Q: What does r2SCAN give for Sc4Rh7Si6 [Im-3m]?
A: The convex hull distance ΔE_hull is 0.0 meV atom⁻¹, the E_coh is 5.95 eV per atom, the electronic DOS g(EF) is 0.47 per eV per atom, the unenhanced Sommerfeld coefficient γ is 19.0 mJ/(mol K²) and the density is 6.93 g/cm^3.

Task: estimate the r2SCAN result for Ba₃MgZn [Cmcm, orthorhombic].
Answer: convex hull distance ΔE_hull 52 meV atom⁻¹, E_coh 1.92 eV per atom, electronic DOS g(EF) 1.01 per eV per atom, unenhanced Sommerfeld coefficient γ 11.85 mJ/(mol K²) and density 3.83 g/cm^3

Q: What does PBEsol+DMFT at 600 K with a fixed double counting give for Zr₃Co₃GaSi₂ [P6̄2m, hexagonal] (double counting: fixed, bands: pbesol, kelvin: 600)?
A: The relative DMFT spectral weight of the magnetic ions at the poorer gap edge (taken as 0 for no gap or a gap set by a wide band) is 0.00 % and the electronic heat capacity coefficient by DMFT is 42.3 mJ/(mol K²).

Task: estimate the PBEsol+DMFT result for W₂VSi₂C₅ [P3m1, trigonal].
Answer: γel 7.91 mJ/(mol K²)

Task: estimate the r2SCAN+rVV10, harmonic result for AuSb₃ [R3̄m, rhombohedral].
Answer: r2SCAN ratio of the top to the bottom of the first phonon gap (1 if gapless) 1, zero-point energy (r2SCAN) 17.0 meV atom⁻¹ and S_vib(298 K, r2SCAN) 187.6 J/(mol K)

Q: What does PET-OMAD-S (machine-learned potential) give for Sc₃InN₄ [Pmmm, orthorhombic]?
A: The lowest optical phonon frequency at Γ (imaginary shown as negative) is 132.4 1/cm, the mean coefficient of linear thermal expansion at T = 300 K is 8.704 ×10⁻⁶ K⁻¹, the thermodynamic Grüneisen parameter γth at 300 K is 1.802, the constant-pressure heat capacity (Cp) at 300 K is 159.04 J/(mol K) and the S(298.15 K) is 143.60 J/(mol K).

Q: What does r2SCAN give for MnPd14Sn [P4/mmm]?
A: The convex hull distance ΔE_hull is 11 meV atom⁻¹, the E_coh is 4.22 eV per atom, the electronic DOS g(EF) is 1.00 per eV per atom, the unenhanced Sommerfeld coefficient γ is 37.8 mJ/(mol K²), the density is 11.38 g/cm^3 and the E_form (SOC) is -0.223 eV per atom.

Q: What does r2SCAN+rVV10, harmonic, at constant volume give for Ba₂ThSe₄ [Pbam, orthorhombic]?
A: The harmonic heat capacity CV at 298 K (r2SCAN) is 170.1 J/(mol K).

Q: What does r2SCAN+U give for Ag₆NpCl₁₂ [R3̄, rhombohedral]?
A: The convex hull distance ΔE_hull is 22 meV atom⁻¹, the electronic DOS g(EF) is 0.26 per eV per atom, the unenhanced Sommerfeld coefficient γ is 11.8 mJ/(mol K²), the density is 4.54 g/cm^3 and the DOS at the Fermi level (SOC included) is 0.26 per eV per atom.

Q: What does r2SCAN give for Ca₂Ir₂Ga [Immm, orthorhombic]?
A: The convex hull distance ΔE_hull is 0.0 meV atom⁻¹, the E_coh is 4.89 eV per atom, the electronic DOS g(EF) is 0.34 per eV per atom, the unenhanced Sommerfeld coefficient γ is 3.95 mJ/(mol K²), the density is 8.70 g/cm^3 and the E_form (SOC) is -0.624 eV per atom.

Task: estimate the PBEsol+DMFT result for Mg₅NiIn [P4/mmm, tetragonal] (-1.5% biaxial strain in the (001) plane).
Answer: γel 6.398 mJ/(mol K²)

Task: estimate the r2SCAN+U result for NaTiF4 [Pbcn].
Answer: heat capacity at constant volume (50 K) 24.6 J/(mol K), heat capacity at constant volume (100 K) 64.2 J/(mol K), heat capacity at constant volume (200 K) 108.0 J/(mol K), heat capacity at constant volume (298 K) 126.6 J/(mol K), heat capacity at constant volume (600 K) 142.8 J/(mol K) and heat capacity at constant volume (1000 K) 147.0 J/(mol K)

Task: estimate the PBEsol+DMFT result for Sc₂HfVO [P4/mmm, tetragonal] (on the lattice of Sc2HfNbO).
Answer: γel 46.535 mJ/(mol K²)

Q: What does PBEsol+DMFT give for Nb₂Co₃Cu (010) [Ama2, orthorhombic] (4.1 Å film)?
A: The γel is 66.54 mJ/(mol K²).

Task: estimate the r2SCAN result for Sr₈MgZn₂ [C2/m, monoclinic].
Answer: convex hull distance ΔE_hull 63 meV atom⁻¹, E_coh 1.75 eV per atom, electronic DOS g(EF) 0.71 per eV per atom, unenhanced Sommerfeld coefficient γ 18.5 mJ/(mol K²) and density 2.98 g/cm^3

Task: estimate the r2SCAN result for Co₂NiIrAl₄ [R3̄m, rhombohedral].
Answer: convex hull distance ΔE_hull 6 meV atom⁻¹, E_coh 5.16 eV per atom, electronic DOS g(EF) 0.20 per eV per atom, unenhanced Sommerfeld coefficient γ 3.84 mJ/(mol K²), density 8.08 g/cm^3 and E_form (SOC) -0.703 eV per atom